{"formula": "Sn5Ge11", "sg": "Pm", "xc": "r2SCAN meta-GGA", "cell volume V [Å³]": 425.3, "number of formula units Z": 1}